Be2GeSiN4 [#82] | HSE06 hybrid DFT | unit cell volume (16 atoms): 139.0 Å³ | volume per atom: 8.690 Å³
La6P2SbAs3 [#8] | DFT (PBEsol) | unit cell volume (Z = 2): 688.1 Å³
CdHg5S2Se4 [#1] | PET-MAD-S 1.6 (machine-learned potential) | unit cell volume: 340.4 Å³ | number of formula units Z: 1 | volume per atom: 28.36 Å³
HfRuRhAl [#216] | DFT-LDA | unit cell volume: 234.4 Å³ | number of formula units Z: 4 | volume per atom: 14.65 Å³